Calculated properties

r2SCAN+U predicts that CoB4O7 [Cmcm] has a net magnetization of 0.00 μB/atom.
HSE06 predicts that Zn4GeSb3 [Pm-3m] has a theoretical band gap of 0.00 eV.
r2SCAN predicts that Sr3Ca2Mg [Cmmm] has an unscreened Drude plasma frequency ħω_p of 2.49 eV, a minimum unscreened plasma energy over polarizations of 2.27 eV, a lowest volume plasmon energy E_p of 8.41 eV, a LSPR quality factor −ε′/ε″ (λ = 633 nm) of 1.5, a solar-weighted absorptance of an optically thick sample of 29 % and a fraction of daylight transmitted by a 10-nm-thick film of 63 %.
r2SCAN predicts that Th2AlH4 [I4/mcm, tetragonal] has an electronic DOS at the Fermi energy of 0.21 per eV per atom.
r2SCAN gives AgIn12Bi3 [P4/mmm, tetragonal] a mean net atomic charge of Ag from Bader analysis of -0.29 e, a mean net atomic charge of In from Bader analysis of 0.10 e and a mean net atomic charge of Bi from Bader analysis of -0.30 e.
r2SCAN predicts that CaPd4Cu2 [I4/mmm, tetragonal] has a reflectance at 450 nm of 46 %, a reflectance at 550 nm of 51 %, a reflectance at 633 nm of 53 % and a reflectance at 650 nm of 54 %.
PET-OMat-S (machine-learned potential) predicts that Sr4Ir2Pt2C3N [Fmmm] has a heat of formation of -0.33 eV atom⁻¹.
r2SCAN gives ZrTa2C2 [Immm, orthorhombic] an incompressibility of 218 GPa.
BEEF-vdW gives Hf2SiN [P6_3/mmc, hexagonal] a lowest Γ-point phonon frequency excluding acoustic modes (imaginary reported as negative) of 68.10 cm⁻¹.
r2SCAN gives Mg3Au [P6_3/mmc, hexagonal] a CIELAB lightness L* of 85, a colour parameter a* of 1, a b* (CIELAB color) of -3 and a C* of 3.
r2SCAN gives Sc3Co2Sn4 [C2/m] a Sc 3d partial density of states at the Fermi level per eV per Sc atom of 0.58, a Co 3d partial density of states at the Fermi level per eV per Co atom of 0.71, a Sn 5s partial density of states at the Fermi level per eV per Sn atom of 0.013 and a Sn 5p partial density of states at the Fermi level per eV per Sn atom of 0.18.
r2SCAN+rVV10 with HSE06 band edges gives a tetragonal Mo3B2(100) contact on cubic Li2Te(110) (remark: this method failed a lab check: a barrier's change between two metals on one substrate) an electron barrier height of 1.11 eV and a hole barrier height of 1.81 eV.
r2SCAN+rVV10 predicts that C22H28K2O14 [P-1, triclinic] has a CBM effective mass of 6.60 m₀.
r2SCAN+rVV10 predicts that C16H26Cl4N2O8Pt [P-1] has an E_coh with spin-orbit coupling of 4.42 eV atom⁻¹.
r2SCAN+rVV10 gives Sr3InO [P63/mmc] a density ρ of 4.56 g cm⁻³.
TM gives Sc3Pd4Zn2 [C2/m, monoclinic] (remark: doubtful: the cell isn't fully relaxed) a heat of formation of -0.69 eV atom⁻¹.
r2SCAN+rVV10 predicts that C13H12Cl2N2OZn [P-1, triclinic] has a conduction-band density-of-states effective mass of 8.3 m₀, an effective density of states at the conduction band edge at 300 K of 6e+20 cm⁻³, a splitting between the lowest and second-lowest conduction bands of 0.07 eV, an effective mass of holes of 7.2 m₀, a valence-band density-of-states effective mass of 7.9 m₀ and an effective DOS N_v (T = 300 K) of 5.6e+20 cm⁻³.
r2SCAN predicts that perovskite KCuF3 [I4/mcm] has a length of lattice vector a of 5.828 Å and a lattice constant c of 7.812 Å. Experiment gives it a = 5.855, c = 7.852 Å (tetragonal distorted perovskite, X-ray diffraction).
r2SCAN gives Y6As5Se [C2/m, monoclinic] an elastic shear modulus of 57.8 GPa, a modulus of elasticity in tension of 141 GPa, a Poisson's ratio ν of 0.22, a density ρ of 5.56 g cm⁻³, a bulk modulus of 82.5 GPa and a universal anisotropy index A^U of 0.47.
r2SCAN gives Mg3NiPt2In3 [P-62m, hexagonal] an occupation n_5p per In atom of 2.6 and an occupied In 5p band center relative to the Fermi level of -3.36 eV.
r2SCAN+U predicts that Ba2MnHfO6 [Fm-3m, cubic] (at 600 K) has a phonon frequency at which cumulative κ_lat reaches 50% of the total of 68 cm⁻¹ and a phonon frequency at which cumulative κ_lat reaches 90% of the total of 279 cm⁻¹.
r2SCAN, intrinsic part, bands filled at 300 K predicts that Hf5Ru3 [P4/mmm, tetragonal] has a σ_SH (r2SCAN) of 132 ħ/e S/cm and a r2SCAN spin Hall conductivity with spin polarization parallel to the spin current of 77 ħ/e S/cm.
r2SCAN predicts that La2Ni4SnAs3 [P-4m2, tetragonal] has a density of states at the Fermi level with spin-orbit coupling of 0.55 per eV per atom.
r2SCAN + SOC gives holes in ordered Rb1.5Na0.5BeF4 [P-3m1, trigonal] (remark: The holes are so heavy that they may hop rather than move in bands, which the calculation assumes) a thermoelectric power (TEP) at 900 K with doping of 1e+18 per cubic centimetre of 883 uV/K, a thermoelectric power (TEP) at 900 K with doping of 1e+19 per cubic centimetre of 685 uV/K, a thermoelectric power (TEP) at 900 K with doping of 1e+20 per cubic centimetre of 486 uV/K and a thermoelectric power (TEP) at 900 K with doping of 1e+21 per cubic centimetre of 288 uV/K.
HSE06 predicts that barium substituting for lanthanum (Ba_La) in La2O3 glass (mean over sites) (remark: this method missed its lab check; a learned potential made the glass) has a vertical charge transition level above the VBM, charge 0 to -1 of 2.38 eV and an E_CBM − ε_vert(0→-1) of 2.40 eV.
HSE06 gives Ag2PbRhF8 [P2/m, monoclinic] a size of the largest magnetic moment inside any silver atomic sphere of 0.23 Bohr magnetons and a size of the largest magnetic moment inside any rhodium atomic sphere of 0.20 Bohr magnetons.
r2SCAN gives Ba2Ag3ZnIn4 [P-4m2, tetragonal] an unscreened Drude plasma frequency ħω_p of 4.44 eV, a minimum unscreened plasma energy over polarizations of 3.08 eV, a lowest volume plasmon energy E_p of 9.51 eV, a LSPR quality factor −ε′/ε″ (λ = 633 nm) of 0.82, a solar-weighted absorptance of an optically thick sample of 34 % and a fraction of daylight transmitted by a 10-nm-thick film of 36 %.
PET-MAD-S 1.6 (machine-learned potential) gives K3F2Cl [P-3m1, trigonal] an elastic stiffness constant C44 of 21.07 GPa, a Poisson's ratio ν_H in the Hill approximation of 0.286, a longitudinal sound speed in the polycrystalline material of 4.413 km/s, an aggregate shear-wave velocity V_S of 2.414 km/s and a Debye temperature from elastic constants of 284.5 K.
r2SCAN predicts that CaMg3Ga [P2_1/m, monoclinic] has a volume of 24.7 Å³/atom.
r2SCAN+rVV10 gives ordered PbMg0.5Zn3.5SnO4 [P1, triclinic] a heat of formation of -1.35 eV atom⁻¹.
HSE06 gives LiNbO2 [P6_3/mmc, hexagonal] a theoretical band gap of 2.44 eV.
r2SCAN+rVV10 gives ordered In0.875Al0.125Sb [F-43m, cubic] a CBM effective mass of 0.03 m₀.